When anti-ThCr2Si2-type Ce2BiO2 (I4/mmm) is calculated with DFT-r2SCAN, the net magnetization is 0.34 μB/atom.
When Mg2SnGeN4 (#7) is calculated with DFT-r2SCAN, the bulk modulus B_0 is 146 GPa.
When Sr2FeO4 (#139) is calculated with DFT-HSE06, the computed band gap in one spin channel is 2.36 eV.
When AgGaS2 (I-42d) is measured, the band gap is 2.64 eV (300 K, direct, absorption) and the band gap is 2.73 eV. We ran DFT-HSE06 on chalcopyrite silver gallium sulfide (#122) and found that its computed smallest direct gap is 2.25 eV and its bandgap calculated with spin–orbit coupling (SOC) is 2.24 eV.